| Formula | Space group | Case | Functional | Remark | Result |
|---|---|---|---|---|---|
| CsTi2Cl7 | P21/m | - | r²SCAN+U+rVV10 | - | quadrupole coupling size (Ti) 36.3 MHz; highest NQR line (Ti) 7.77 MHz |
| film of Ag(001) on YTaO4(−111) (M′-fergusonite structure) | - | - | r²SCAN+rVV10 | this method failed a lab check: a work of adhesion's change between two substrates | work of separation 0.610 J/m²; work of adhesion (at most twice the metal's surface energy) 0.610 J/m²; contact angle 122 degrees |
| amorphous SnO2–Ga2O3–ZnO (83.4 mol% SnO2, 7 mol% Ga2O3, 9.6 mol% ZnO) | - | - | r²SCAN+rVV10 | a learned potential made the glass | density 6.404 g/cm³; Young's modulus 128.260 GPa; mean coordination of the cations 5.638; mean bond length 2.047 Å; formation energy -1.756 eV/atom |
| SiF4 | I-43m, no. 217 | P = 6 GPa | HSE06+D3 | - | lowest optical phonon at the zone centre (negative if imaginary) 205.8 cm⁻¹ |
| amorphous HfO2 | - | Ag on Hf's site | hybrid DFT (HSE06) | this method failed its lab check; a learned potential made the glass | standard deviation over sites of the transition level above valence band (0/-1) 0.17 eV; standard deviation over sites of the transition level above valence band (-1/-2) 0.31 eV; standard deviation over sites of the transition level above valence band (-2/-3) 0.34 eV |
| La3YS4 | C2/m, no. 12 | - | DFT (r2SCAN) | - | field gradient Vzz (Y) 0.74 ×10²¹ V/m²; field gradient's asymmetry (Y) 0.37 |
| La2MgPt3Al4 | P-4m2, no. 115 | - | DFT (r2SCAN) | - | width of hyperbolic range 0.00 eV; mean interband ε2 from 800 to 2500 nm 37 |
| amorphous Al54Si26Hf20 oxynitride with 28% N | - | - | DFT (r2SCAN) | a learned potential made the glass | static dielectric constant 10.479 |
| Sc2Ni6Si | C2/m, no. 12 | - | DFT (r2SCAN) | - | interband ε2 (3 eV) 13; interband ε2 (5 eV) 6.9 |
| Rb2Se2S | Cmc21, no. 36 | - | hybrid DFT (HSE06) | - | calculated least direct gap 2.06 eV; calculated band gap with spin-orbit coupling 1.86 eV |
| Ti5GaSb2 | I4/mcm, no. 140 | - | DFT (r2SCAN) | - | mean phonon frequency (Ti) 213 cm-1; mean phonon frequency (Ga) 185 cm-1; mean phonon frequency (Sb) 144 cm-1 |
| Li2PdPb2 | Fddd | - | DFT (r2SCAN) | - | wavelength (dip in reflectance) 520 nm; reflectance (dip in reflectance) 42 % |
| Y2Rh5SiB2 | P4/mbm | - | DFT (r2SCAN) | - | unscreened plasma energy of free electrons 3.22 eV; least unscreened plasma energy over polarisations 1.43 eV; lowest plasmon 13.30 eV; sunlight absorbed by an opaque piece 48 %; daylight through a 10 nm film 26 %; width of hyperbolic range 0.00 eV |
| NdAuPb | P63/mmc, no. 194 | - | DFT (r2SCAN) | - | states at the Fermi level per eV per atom of its element (Nd 5d) 0.66; states at the Fermi level per eV per atom of its element (Au 5d) 0.082; states at the Fermi level per eV per atom of its element (Pb 6s) 0.017; states at the Fermi level per eV per atom of its element (Pb 6p) 0.19 |
| LiMg2Ir | Fm-3m, no. 225 | - | DFT (r2SCAN) | - | states at the Fermi level 0.31 per eV per atom |
| Ti5RuIr4 | P4/mmm, no. 123 | - | DFT (r2SCAN) | - | permittivity at 633 nm (ε1) 13; permittivity at 633 nm (ε2) 17 |
| Ti3IrAl2C | Fd-3m, no. 227 | - | DFT (r2SCAN) | - | calculated band gap 0.00 eV |
| Ca4PdAl3 | Pmm2 | - | DFT (r2SCAN) | - | width of hyperbolic range 0.00 eV; mean interband ε2 from 800 to 2500 nm 32 |
| HgZnS2 | I-42d, no. 122 | free carriers (electrons) | HSE06 + SOC | - | highest power factor over relaxation time (300 K) 1.5 ×10¹⁰ W/(m K² s); highest power factor over relaxation time (600 K) 4.1 ×10¹⁰ W/(m K² s); highest power factor over relaxation time (900 K) 7.4 ×10¹⁰ W/(m K² s) |
| ScOF | Pbca | - | r²SCAN + SOC | - | valence spin splitting 0.00 meV; valence spin splitting coefficient α 0.00 eV Å; conduction spin splitting 0.00 meV; conduction spin splitting coefficient α 0.00 eV Å |
| P63/mmc V2GaC(10-10) contact on Fm-3m SrSe(100) | - | - | r²SCAN+rVV10 with HSE06 band edges | this method failed a lab check: a barrier's change between two metals on one substrate | electron barrier 0.95 eV; hole barrier 1.99 eV |
| MoVSeTe3 | P3m1 | - | SOGGA | - | net magnetic moment 0.14 μB per atom |
| TlAg2RhCl8 | P2/m, no. 10 | - | r²SCAN+rVV10 shifted to the HSE06 gap | - | calculated onset above band gap 0.76 eV; onset of direct absorption at 10 per μm 2.21 eV; direct absorption at 589 nm 2.3 per μm; efficiency of an ideal solar cell 0.5 μm thick by direct absorption 15.1 % |
| Sr2InRuO6 | Fm-3m | - | DFT (r2SCAN) | - | formation energy -2.19 eV per atom |
| TaNb6Al | Cmmm, no. 65 | - | DFT (r2SCAN) | - | shear modulus 45.6 GPa; Young's modulus 126 GPa; Poisson ratio 0.38; density 8.97 g/cm³; hydrostatic bulk modulus 171 GPa; universal anisotropy index 0.15 |
| AlPO4 | I-4, no. 82 | - | DFT (r2SCAN) | signs depend on the cell's orientation | ions' part of the Pockels coefficient (r41) -0.12 pm/V; ions' part of the Pockels coefficient (r63) -0.03 pm/V |
| Sr8Cu3In4N5 | Immm, no. 71 | - | r²SCAN + SOC | The undoped crystal's own electrons and holes change the coefficient by 10 μV/K or more up to 10²⁰ per cm³ at 300 K, up to 10²⁰ at 600 K and up to 10²¹ at 900 K, and the second set's often at heavier doping and lower temperature too. Those values, of which some even have their sign reversed, hang on the overlap, and on giving electrons and holes the same relaxation time. r2SCAN can close a real gap | undoped conductivity over relaxation time (c, 300 K) 4.5 ×10¹⁸ per Ω m s; undoped conductivity over relaxation time (c, 600 K) 5.1 ×10¹⁸ per Ω m s; undoped conductivity over relaxation time (c, 900 K) 5.7 ×10¹⁸ per Ω m s |
| Cr2GeVS6 | R3, no. 146 | - | r²SCAN shifted to the HSE06 gap | - | refractive index at long wavelengths 3.65; electronic permittivity 13.3; refractive index at 589 nm 2.93; birefringence at long wavelengths 0.209; birefringence at 589 nm 0.458; onset of direct absorption at 1 per μm 1.13 eV |
| YbAlB4 | Pbam | - | DFT (r2SCAN) | - | unscreened plasma energy of free electrons 3.12 eV; least unscreened plasma energy over polarisations 2.16 eV; lowest plasmon 19.23 eV; sunlight absorbed by an opaque piece 48 %; daylight through a 10 nm film 41 %; width of hyperbolic range 0.00 eV |
| Y12Cu6Bi | Im-3, no. 204 | - | DFT (r2SCAN) | - | net spin moment (with spin-orbit coupling) 1.31 μB per formula unit |
| Fr2HCl | R-3m, no. 166 | Ba substitutional on Fr, substitution level 1/14 | DFT (r2SCAN) | doubtful: the moment doesn't fit the electron count, so bands are partly filled on this k-mesh | calculated widest gap near the Fermi level 2.868 eV; calculated gap between filled and empty levels 0.000 eV |
| Fe7PtNi6 | P4/mmm, no. 123 | - | DFT (PBEsol) | - | lattice constant a 2.527 Å; lattice constant c 24.62 Å |